A neutral Fe-site vacancy in NbFeP [No. 62] (Fe-rich limit) was studied in r2SCAN, where its unrelaxed formation energy equals 1.22 eV and its change of net moment equals 0.0 μB.

A neutral Ge-site vacancy in YIrGe2 [No. 71] (Ge-rich chemical potentials, position 4i, (x, y, z) = (0, 0, 0.42)) was studied in r2SCAN, where its unrelaxed formation energy equals 2.65 eV and its change of net moment equals 0.0 μB.

Within r2SCAN+rVV10, a neutral Cd-site vacancy in Mg3CdTe4 [No. 215] (Cd-rich limit) is found to have a unrelaxed formation energy of 3.55 eV and a change of net moment of 2 μB.

A neutral Fe-site vacancy in FeB4 [No. 58] (Fe-rich limit) was studied in r2SCAN, where its unrelaxed formation energy equals 2.27 eV.

A neutral O-site vacancy in Sr7Zr(BO3)6 [No. 148] (18f site at (0.05, 0.87, 0.16), O-rich conditions) was studied in r2SCAN, where its unrelaxed formation energy equals 6.56 eV and its change of net moment equals 0.0 μB.

Within r2SCAN, a neutral B-site vacancy in Nb5Si3B [No. 193] (B-rich limit) is found to have a unrelaxed formation energy of 0.89 eV and a change of net moment of 0.0 μB.

A neutral As vacancy in CuPt-ordered GaAlAs2 [R3m] (site 3a at 0 0 0.62, As-rich) was studied in r2SCAN, where its unrelaxed formation energy equals 4.36 eV and its change of net moment equals 1 μB.

A neutral O-site vacancy in TeSeO4 [No. 9] (4a site (0.31, 0.11, 0.31), O-rich conditions) was studied in r2SCAN, where its unrelaxed formation energy equals 2.62 eV and its change of net moment equals 0.0 μB.

Within r2SCAN, a neutral Ag-site vacancy in Y3Ag2Al7 [No. 166] (Ag-rich limit) is found to have a unrelaxed formation energy of 1.11 eV and a change of net moment of 0.0 μB.

Within r2SCAN, a neutral U vacancy in U3Ni3Sn4 [I-43d] (U-rich) is found to have a unrelaxed formation energy of 3.44 eV and a change of net moment of 2.3 μB.

A neutral Zn-site vacancy in hexagonal ZnSe (Zn-rich limit) was studied in r2SCAN, where its unrelaxed formation energy equals 3.83 eV and its change of net moment equals 0.0 μB.

A neutral Bi vacancy in Bi3O2S3 [I4/mmm] (site 4e at 0 0 0.21, Bi-rich) was studied in r2SCAN+rVV10, where its unrelaxed formation energy equals 3.15 eV.